Formula	Symmetry	Method	Constant-volume heat capacity (Cv, 50 K) [J/(mol K)]	Constant-volume heat capacity (Cv, 100 K) [J/(mol K)]	Constant-volume heat capacity (Cv, 200 K) [J/(mol K)]	Constant-volume heat capacity (Cv, 298 K) [J/(mol K)]	Constant-volume heat capacity (Cv, 600 K) [J/(mol K)]	Constant-volume heat capacity (Cv, 1000 K) [J/(mol K)]
Tl3Co(NO2)6	Fm-3	r2SCAN+U	145	231	321	372	464	510
monoclinic Ag2GeHgSe3Te	Cm	r2SCAN+rVV10	98.4	152.8	184.8	192.8	197.6	199.2
orthorhombic FeO5Y2	Pnma	r2SCAN+U	19.2	62.4	126.4	157.6	187.2	195.2
orthorhombic N2TiZn	Pna21	r2SCAN	10.0	28.8	56.4	73.2	91.2	96.4
monoclinic CCs3O8V	Cm	r2SCAN	92	147	205	239	289	309
trigonal O6Sc2Se	P321	r2SCAN	13.5	50.4	118.8	160.2	204.3	216.9
tetragonal AlInTe4Zn	I-4	r2SCAN+rVV10	77.7	126.0	157.5	166.6	172.2	173.6
CsLuSe2	R-3m	r2SCAN+rVV10	49.6	80.4	94.0	97.2	99.2	99.6
C6H10EuN3O11P2	C2/c	r2SCAN+rVV10	79	168	280	373	564	676
rhombohedral Cu4P10Sn	R3m	r2SCAN	74	159	270	318	358	369
hexagonal Cl3CsV	P63/mmc	r2SCAN+U+rVV10	45.0	82.0	109.5	117.5	123.0	124.0
orthorhombic Cu2O5Sr3	Immm	r2SCAN	35	104	183	214	239	246
rhombohedral B2HfO6Sr	R-3	r2SCAN	31	74	129	162	212	234
monoclinic AlO3V	P21/m	r2SCAN+U	4.5	21.5	60.0	84.5	111.5	119.5
Hf7ZrO16	P-1	r2SCAN	60	175	353	451	552	581
Ga5P3Se3	Pmm2	r2SCAN	70	146	222	248	267	272
orthorhombic SSeSi	Ima2	r2SCAN+rVV10	20.7	36.0	54.3	63.3	71.4	73.5
orthorhombic BrHfN	Pmmn	r2SCAN+rVV10	20.4	37.5	53.4	61.8	70.8	73.2
hexagonal BaGeO9Si3	P-6c2	r2SCAN	34	85	169	225	302	330
hexagonal BaMnO3	P63cm	r2SCAN+U	20.5	42.0	77.0	96.5	116.0	121.5
monoclinic AgGaS3Zn	Cm	r2SCAN	44.4	82.2	122.4	135.6	145.8	148.2
triclinic C10H6CoN6NaO8	P-1	r2SCAN+rVV10	74	160	278	368	560	672
tetragonal Al2NiS4	P4122	r2SCAN	18.2	67.2	128.1	150.5	168.0	172.2
tetragonal AgCuHgS4Sn	I-4	r2SCAN	74.4	124.0	170.4	185.6	196.0	198.4